Simulation summary

Compound & Symmetry & Theory & Unit cell volume (6 atoms) [Å³] \\
\hline
trigonal Sc$_3$As$_2$Se & #164 & r2SCAN & 123.7 \\